Computed values

DFT-PBEsol gives the Cu-Nb compound CuNb in Pm-3m, No. 221 a unit-cell volume (2 atoms) of 29.45 Å³.

LAK gives the Pd-Au-In compound PdAu2In in F-43m, No. 216 a cell volume of 304.5 Å³ and a number of atoms in the cell of 16.

DFT-r2SCAN predicts that the La-Ga compound La5Ga in Cmmm, No. 65 has a conventional cell volume of 387.8 Å³ and a number of atoms in the cell of 12.

Stillinger-Weber (force field) predicts that Cd4S3Se in Cm has a cell volume of 408.4 Å³ and a number of atoms in the cell of 16.

BLYP+D3(BJ) predicts that Ca4SiGeO8 in F222, No. 22 has a unit cell volume of 763.2 Å³ and a number of formula units Z of 4.

optPBE-vdW gives Ti3InB in Pm-3m a volume of the unit cell (5 atoms) of 81.80 Å³.

DFT-PBEsol gives iron gallium oxide (FeGaO4) in I4_1md, No. 109 a unit cell volume of 226.6 Å³ and a number of atoms in the cell of 24.

AM05 predicts that BaCuGe3 in I4mm has a unit-cell volume (10 atoms) of 204.9 Å³ and a volume per atom of 20.49 Å³.

DFT-PBEsol gives fluorite-type SrCl2 in Fm-3m, No. 225 a unit cell volume (Z = 4) of 331.0 Å³.

DFT (LDA) gives ZrWO5 in Cc a volume of the unit cell (Z = 4) of 331.4 Å³.

DFT-PBEsol gives Ge2HfZrO6 in P4/mmm a volume of the unit cell of 135.4 Å³ and a number of formula units Z of 1.

DFT-r2SCAN gives W2B in I4/mcm a conventional cell volume (Z = 4) of 147.6 Å³.